DFT results

Compound; Space group; Theory; Lowest bright exciton energy [eV]
K₂CuIrH₆; P3̄m1, trigonal; HSE06+BSE; 2.376